DFT results

Within HSE06, In2UO6 (space group #150) is found to have a calculated lowest direct bandgap of 3.87 eV. Within r2SCAN+U, LiPuCl5 (space group #15) is found to have an abs(m_spin) on Pu (SOC) of 3.67 Bohr magnetons and a net spin magnetisation including spin-orbit coupling of 3.86 μB per formula unit.